First-principles data

formula & symmetry & functional & volume of the unit cell [Å³] & number of formula units Z & volume per atom [Å³] \\
\hline
Sc-Ag-Cd compound ScAg2Cd & Fm-3m & WC & 294.2 & 4 & 18.38 \\